Computed values

## CaPtH2 in No. 166
PET-MAD-S 1.6 (machine-learned potential) results
C44: 17.52 GPa
Voigt-Reuss-Hill Poisson ratio ν<sub>VRH</sub>: 0.336
longitudinal sound speed in the polycrystalline material: 3.455 km/s
v<sub>t</sub> (polycrystal): 1.716 km/s
Debye temperature Θ<sub>D</sub> from the average sound velocity: 237.5 K

## trigonal Sc<sub>2</sub>H<sub>2</sub>ClBr<sub>3</sub> in P3m1
PET-MAD-S 1.6+D3(BJ) (machine-learned potential) results
C44: 8.63 GPa
Voigt-Reuss-Hill Poisson ratio ν<sub>VRH</sub>: 0.240